DFT results

amorphous silicon-nitrogen-hydrogen (50 at.% Si, 10 at.% N and 40 at.% H, mass density 1.798 g cm⁻³) / r²SCAN+rVV10 (remark: a learned potential made the glass; the alloy has partly unmixed) / cv (harmonic, 100 K) 0.344 J g⁻¹ K⁻¹ / cv (harmonic, 150 K) 0.528 J g⁻¹ K⁻¹ / cv (harmonic, 200 K) 0.685 J g⁻¹ K⁻¹ / cv (harmonic, 250 K) 0.813 J g⁻¹ K⁻¹ / cv (harmonic, 300 K) 0.915 J g⁻¹ K⁻¹ / cv (harmonic, 400 K) 1.06 J g⁻¹ K⁻¹
amorphous Sn0.38Ga0.32In0.3O1.69 / r²SCAN+rVV10 (remark: a learned potential made the glass) / cv (harmonic, 100 K) 0.168 J g⁻¹ K⁻¹ / cv (harmonic, 150 K) 0.249 J g⁻¹ K⁻¹ / cv (harmonic, 200 K) 0.313 J g⁻¹ K⁻¹ / cv (harmonic, 250 K) 0.360 J g⁻¹ K⁻¹ / cv (harmonic, 300 K) 0.395 J g⁻¹ K⁻¹ / cv (harmonic, 400 K) 0.440 J g⁻¹ K⁻¹